DFT results

Calculations on ordered ScClI1.5Br0.5 [P1, triclinic] with rVV10 yield a unit-cell volume of 271.7 Å³ and a number of atoms in the cell of 8.
Calculations on (P3N3Br2Cl4)(Br2) [Cm, monoclinic] with r²SCAN+D4 yield a unit cell volume of 721.3 Å³ and a number of atoms in the cell of 28.
Calculations on YZnGa3 [I4mm, tetragonal] with DFT (PBEsol) yield a unit cell volume of 181.1 Å³ and a number of formula units Z of 2.
Calculations on Ca4NAsTe [Cmcm] with vdW-DF3-opt2 yield a unit cell volume (28 atoms) of 678.4 Å³.
Calculations on KCl with AM05 yield a cell volume (Z = 4) of 257.7 Å³.
With DFT (PBEsol), we obtain for K2NaLuF6 [I4/m] a conventional cell volume of 320.9 Å³ and a number of formula units Z of 2.
With DFT (r2SCAN), we obtain for BaLa3Al8 [P3m1, trigonal] a conventional cell volume (12 atoms) of 278.7 Å³.
With PET-OMat-S (machine-learned potential), we obtain for CsC8 [P6/mmm, hexagonal] a cell volume V (Z = 1) of 133.3 Å³ and a volume per atom of 14.81 Å³.
Calculations on Ba3Mg2Cu2As4 [P-3m1, trigonal] with DFT (r2SCAN) yield a unit-cell volume of 285.2 Å³, a number of atoms in the cell of 11 and a volume per atom of 25.93 Å³.
Calculations on CdSnAs2 [P-4m2, tetragonal] with DFT (r2SCAN) yield a unit cell volume of 113.5 Å³, a number of atoms in the cell of 4 and a volume per atom of 28.36 Å³.
Calculations on Sr3EuIrO6 [R-3c] with DFT (r2SCAN) yield a unit cell volume (hexagonal axes) of 959.6 Å³ and a number of formula units Z of 6.
With DFT (r2SCAN), we obtain for HfRhIrSn [F-43m, cubic] a volume of the unit cell of 271.8 Å³ and a number of atoms in the cell of 16.
Calculations on Sr7Ti2O11 [C2/m, monoclinic] with DFT (r2SCAN) yield a unit cell volume (Z = 2) of 594.8 Å³.
Calculations on Sr2ScNbO6 [P4/mmm, tetragonal] with MACE-MPA-0 (machine-learned potential) yield a unit cell volume (10 atoms) of 137.2 Å³.
Calculations on RbSbS3 [Pca2_1, orthorhombic] with r²SCAN+rVV10 yield a volume of the conventional unit cell (20 atoms) of 585.2 Å³.
Calculations on ordered Sc0.5Al0.5N [C2/m, monoclinic] with DFT (PBEsol) yield a conventional cell volume of 183.6 Å³ and a number of atoms in the cell of 16.